According to r²SCAN+rVV10 with HSE06 band edges, ScTaO4(010) (P2/c) with a Sr3GeO(010) (Pnma) overlayer has a valence band offset ΔEv (positive if lower in ScTaO4) of 4.97 eV and a conduction band offset ΔEc (positive if lower in ScTaO4) of -0.165 eV.
According to r²SCAN+rVV10 with HSE06 band edges, Y2SiO5(20-1) (C2/c) with a BP(110) (F-43m) overlayer has a valence band offset ΔEv (positive if lower in Y2SiO5) of 3.00 eV and a conduction band offset ΔEc (positive if lower in Y2SiO5) of -1.61 eV.
At the r²SCAN+rVV10 with HSE06 band edges level, BiVO4(010) (C2/c) with a ZrSe3(001) (P21/m) overlayer shows a valence band offset ΔEv (positive if lower in BiVO4) of 1.89 eV and a conduction band offset ΔEc (positive if lower in BiVO4) of -0.302 eV.
At the r²SCAN+rVV10 with HSE06 band edges level, Cmce BaSiN2(010) on Fd-3m Si(100), fit 2 shows a valence band offset ΔEv (positive if lower in Si) of -0.277 eV and a conduction band offset ΔEc (positive if lower in Si) of 2.74 eV.
According to r²SCAN+rVV10 with HSE06 band edges, La2TiO5(001) (Pnma) with a SrZn2P2(0001) (P-3m1) overlayer has a valence band offset ΔEv (positive if lower in La2TiO5) of 2.90 eV and a conduction band offset ΔEc (positive if lower in La2TiO5) of -0.75 eV.
At the r²SCAN+rVV10 with HSE06 band edges level, Si2CN4(100) (Aea2) with a CuInTe2(110) (I-42d) overlayer shows a valence band offset ΔEv (positive if lower in Si2CN4) of 1.82 eV and a conduction band offset ΔEc (positive if lower in Si2CN4) of -3.11 eV.
According to r²SCAN+rVV10 with HSE06 band edges, TaON(100) (P21/c) with a 4H SiC(11-20) overlayer has a valence band offset ΔEv (positive if lower in TaON) of 1.13 eV and a conduction band offset ΔEc (positive if lower in TaON) of 1.20 eV.
According to r²SCAN+rVV10 with HSE06 band edges, Li2AgSb(110) (F-43m) with a NaCl(100) (Fm-3m) overlayer has a valence band offset ΔEv (positive if lower in Li2AgSb) of -4.92 eV and a conduction band offset ΔEc (positive if lower in Li2AgSb) of 1.10 eV.
According to r²SCAN+rVV10 with HSE06 band edges, MgO(100) (Fm-3m) with a CsPbBr3(100) (Pm-3m) overlayer has a valence band offset ΔEv (positive if lower in MgO) of 1.18 eV and a conduction band offset ΔEc (positive if lower in MgO) of -4.49 eV.